DFT results

hexagonal CoFe$_3$YB (space group #191) by r²SCAN → unscreened plasma frequency 1.92 eV, root mean square (RMS) electron velocity on the Fermi surface 2.15 ×10⁵ m/s, product of resistivity and mean free path 30.4 ×10⁻¹⁶ Ω m², minimum plasma energy ħω_p 1.88 eV, highest plasma frequency ω$_p$ in any direction 1.98 eV, ρλ product along the best axis 28.9 ×10⁻¹⁶ Ω m²
tetragonal Ag$_2$SrO$_2$ (space group #141) by r²SCAN → theoretical smallest direct band-gap energy E$_g$,dir 1.79 eV
Ta3Sn (space group Pm-3n), (100) surface, ending in half a plane of Ta over Ta2Sn by r²SCAN → outward relaxation of surface Ta atoms relative to the slab center -0.19 Å
TiRh3Ga2 (space group Cmmm) by r²SCAN → electric field gradient V$_{zz}$ at Ti -0.50 ×10²¹ V/m², quadrupole asymmetry parameter for titanium 0.20, magnitude of C$_Q$(Ti) 2.99 MHz, highest Ti NQR frequency 0.638 MHz
tetragonal Be$_{12}$Co (space group #139) by r²SCAN (remark: metallic, and in good metals electrons carry most of the heat) → B/G 1.10, speed of sound (longitudinal) 10.5 km s⁻¹, speed of sound (transverse waves) 6.71 km s⁻¹, average sound velocity 7.37 km s⁻¹, T$_{Debye}$ 1097 K, κ$_{ph}$,min 3.3 W/m·K
Mo2AlN (space group P63/mmc), +2% biaxial strain in the (11-20) plane by PET-OMat-S (machine-learned potential) → cell volume per atom 13.1 Å³ per atom
orthorhombic SnSr$_3$S$_4$ (space group #25) by r2SCAN and r2SCAN+rVV10 → n (E ∥ a) 2.743, refractive index n$_b$ (E ∥ b) 2.353, n (E ∥ c) 2.634
orthorhombic PtRhSr$_6$ (space group #38) by r2SCAN+rVV10 → unscreened plasma frequency 2.40 eV, root mean square (RMS) electron velocity on the Fermi surface 3.62 ×10⁵ m/s, product of resistivity and mean free path 32.5 ×10⁻¹⁶ Ω m², minimum plasma energy ħω_p 1.93 eV, highest plasma frequency ω$_p$ in any direction 2.61 eV, ρλ product along the best axis 27.5 ×10⁻¹⁶ Ω m²